DFT results

CuAu-ordered copper aluminum diselenide, uniaxial [110] strain of +1.6%
functional: HSE06+D3
remark: without LO-TO splitting
top optical phonon: 382 cm-1